Simulation summary

crystal; space group; functional; result
WPd3; Fmmm; HSE06; unit cell volume (16 atoms) 234.2 Å³
Cs3HI2; P4/mmm; PBE+D3(BJ); unit cell volume (6 atoms) 327.8 Å³
Ti6AgGa; P-6m2; PBEsol; "unit cell volume 129.1 Å³; number of atoms in the cell 8"
AgNbWO6; P-421m; PET-OMAD-S (machine-learned potential); "unit cell volume 228.7 Å³; number of atoms in the cell 18"
chalcopyrite silver aluminum sulfide; -; r²SCAN; unit cell volume (16 atoms) 339.7 Å³
BaCdZnAs2; P4/nmm; HSE06+D3; "unit cell volume (10 atoms) 233.4 Å³; volume per atom 23.34 Å³"
cubic silver phosphate; -; LAK; unit cell volume (Z = 2) 228.5 Å³
ScAlBN3; P-3m1; r²SCAN; unit cell volume (Z = 2) 123.9 Å³
AlIr2O6; P4_2/mnm; r²SCAN; "unit cell volume 180.5 Å³; number of formula units Z 2; volume per atom 10.03 Å³"
SnSi5C6; P3m1; PET-OMat-S (machine-learned potential); "unit cell volume 136.9 Å³; number of atoms in the cell 12"
beryllium telluride; F-43m; r²SCAN; unit cell volume (8 atoms) 181.2 Å³
Hf4ZnSn; C2/m; PET-OMat-S (machine-learned potential); unit cell volume (Z = 2) 251.6 Å³
Cd3S2Te; Cc; Stillinger-Weber (force field); unit cell volume (Z = 4) 662.5 Å³
L12 MnNi3; Pm-3m; WC; "unit cell volume 43.39 Å³; number of atoms in the cell 4"
YNiP2; I-4m2; PBEsol; "unit cell volume 129.1 Å³; number of formula units Z 2"
Hg10Zn6BeTcO18; P1; HSEsol; unit cell volume (Z = 1) 562.7 Å³